First-principles data

1. NbZrW2C4 (P2/m, #10): PET-OMAD-S (machine-learned potential) cell volume V (8 atoms) 87.51 Å³
2. Mn2Rh5SiB2 (P4/mbm, #127): r2SCAN meta-GGA volume of the unit cell 244.0 Å³, number of formula units Z 2
3. CsRbHfF6 (P3m1, #156): WC cell volume (Z = 1) 158.8 Å³, volume per atom 17.64 Å³
4. Sc5InN6 (P-3m1): r2SCAN meta-GGA conventional cell volume (12 atoms) 140.1 Å³
5. BaGa2Se4 (I422): r2SCAN+rVV10 volume of the unit cell (Z = 2) 399.1 Å³, volume per atom 28.51 Å³
6. Hg6SeS2Te3 (P31m): r2SCAN+SOC unit-cell volume (Z = 1) 371.2 Å³
7. Ti4CoZn (P4/mmm, #123): r2SCAN meta-GGA cell volume (6 atoms) 91.44 Å³
8. Sr2GeO4 (Ama2): DFT (PBEsol) volume of the conventional unit cell 430.3 Å³, number of formula units Z 4
9. YScAl4N6 (Pm, #6): MACE-MPA-0 (machine-learned potential) unit cell volume 130.6 Å³, number of formula units Z 1
10. theta-Al2Cu (I4/mcm): DFT (PBE) cell volume V 179.0 Å³, number of atoms in the cell 12
11. spinel MnFe2O4: optB86b-vdW unit-cell volume (Z = 8) 588.6 Å³
12. Ag2In3Sn (Fmm2): DFT (PBEsol) volume of the unit cell 526.8 Å³, number of formula units Z 4
13. In3Ag5O4 (C2/m, #12): DFT (PBE) unit-cell volume 489.7 Å³, number of atoms in the cell 24, volume per atom 20.40 Å³
14. HfZrGe (P4/nmm, #129): BEEF-vdW unit-cell volume (Z = 2) 119.6 Å³
15. CdCN2 (R-3m, #166): DFT-LDA conventional cell volume (hexagonal axes, Z = 3) 151.6 Å³, volume per atom 12.63 Å³
16. double perovskite Ba2FeMoO6: DFT (PBE) volume of the conventional unit cell 537.4 Å³, number of atoms in the cell 40
17. Fe3Co2Mn (P-3m1): MACE-MPA-0 (machine-learned potential) conventional cell volume 69.02 Å³, number of formula units Z 1
18. fcc Cu: MEAM (force field) unit-cell volume 47.17 Å³, number of atoms in the cell 4
19. SrHN (Cmcm): r2SCAN+D3(BJ) unit cell volume 176.3 Å³, number of atoms in the cell 12, volume per atom 14.69 Å³
20. Ir2Cu5 (C2/m): PET-OMAD-S (machine-learned potential) volume of the conventional unit cell (14 atoms) 171.5 Å³
21. Ba2AlTaO6 (P4/mmm): DFT (PBEsol) cell volume V (10 atoms) 127.1 Å³
22. TiAuSi (Pnma, #62): r2SCAN meta-GGA cell volume 188.8 Å³, number of atoms in the cell 12
23. Re2AsO6 (C2/c, #15): r2SCAN meta-GGA cell volume 425.5 Å³, number of formula units Z 4, volume per atom 11.82 Å³
24. Ga4Se2Te3S (P1, #1): PET-OMat-S (machine-learned potential) unit-cell volume 294.3 Å³, number of formula units Z 1